First-principles data

Calculations on InGaAlP3 [P3m1] with PBEsol yield a unit cell volume (6 atoms) of 131.5 Å³.
With r²SCAN+D3(BJ), we obtain for FeC6Sn2N6 [P-3] a unit cell volume of 235.1 Å³ and a number of formula units Z of 1.
Calculations on monoclinic Zn3CdMgTe5 [Cm, monoclinic] with r2SCAN yield a unit cell volume of 616.6 Å³, a number of formula units Z of 2 and a volume per atom of 30.83 Å³.
With LDA, we obtain for MoF3 [R-3c] (remark: not the ground state; doubtful: it relaxed to a cell whose proportions differ from the given one's by over 8%) a unit cell volume (hexagonal axes, 24 atoms) of 302.3 Å³.
Calculations on tetragonal SnNiCo2 [P4/mmm, tetragonal] with GAM yield a unit cell volume (Z = 1) of 52.99 Å³.
Calculations on cubic MoMg2O4 [Fd-3m, cubic] with r²SCAN+U yield a unit cell volume of 621.0 Å³ and a number of atoms in the cell of 56.
With PBEsol+D3, we obtain for MgZnO2 [P-3m1] a unit cell volume of 112.8 Å³ and a number of formula units Z of 3.
Calculations on monoclinic CuHF3 [P21/c, monoclinic] with r2SCAN yield a unit cell volume (20 atoms) of 207.6 Å³.
Calculations on rhombohedral Al3In2NP4 [R3m, rhombohedral] with r2SCAN yield a unit cell volume (hexagonal axes) of 609.3 Å³ and a number of formula units Z of 3.
With GFN1-xTB (tight binding), we obtain for rhombohedral CSi3 [R3m, rhombohedral] a unit cell volume (hexagonal axes) of 195.3 Å³ and a number of atoms in the cell of 12.
With PBE, we obtain for orthorhombic WNb [Cmmm, orthorhombic] a unit cell volume (Z = 2) of 67.56 Å³ and a volume per atom of 16.89 Å³.
Calculations on monoclinic Zn2BaCs2Se3S [Cm, monoclinic] with r2SCAN yield a unit cell volume of 593.1 Å³ and a number of atoms in the cell of 18.
Calculations on orthorhombic AlB31N32 [Imm2, orthorhombic] with HSE06+D3 yield a unit cell volume of 1143 Å³ and a number of atoms in the cell of 128.
With r²SCAN+U, we obtain for CoFe3Mo4O16 [Cm] a unit cell volume (48 atoms) of 658.1 Å³.
With PBEsol, we obtain for orthorhombic GaAu2Ge2 [Cmc21, orthorhombic] a unit cell volume of 408.8 Å³ and a number of formula units Z of 4.
Calculations on tetragonal Ga4TaHf4Y [P4/m, tetragonal] with r2SCAN yield a unit cell volume (Z = 1) of 195.1 Å³.
With SevenNet-0 (machine-learned potential), we obtain for AgPdNi2Si4 [Pm] (remark: doubtful: it relaxed to a cell whose proportions differ from the given one's by over 8%) a unit cell volume of 112.4 Å³, a number of formula units Z of 1 and a volume per atom of 14.05 Å³.
With PET-MAD-S 1.6 (machine-learned potential), we obtain for SrCaMgPBi [Cmc21] a unit cell volume of 586.6 Å³ and a number of formula units Z of 4.
With r2SCAN, we obtain for orthorhombic Be3Mo2B2 [Cmmm, orthorhombic] a unit cell volume of 140.1 Å³ and a number of atoms in the cell of 14.
Calculations on cubic Fe2Gd [Fd-3m, cubic] with rVV10+U (remark: not the ground state) yield a unit cell volume of 391.3 Å³, a number of formula units Z of 8 and a volume per atom of 16.31 Å³.
Calculations on Ba2Mg2P2O [P63/mmc] with PET-OMat-S (machine-learned potential) yield a unit cell volume (14 atoms) of 339.8 Å³.
With PET-MAD-S 1.6 (machine-learned potential), we obtain for cubic ordered Ba0.75Sr0.25Cl2 [Pm-3m, cubic] a unit cell volume of 381.3 Å³ and a number of atoms in the cell of 12.
With r²SCAN+rVV10, we obtain for triclinic ordered IrI0.5Br2.5 [P1, triclinic] a unit cell volume (8 atoms) of 219.6 Å³.
With MACE-MPA-0 (machine-learned potential), we obtain for tetragonal Ni3IrTi4 [P4/mmm, tetragonal] a unit cell volume (8 atoms) of 112.5 Å³.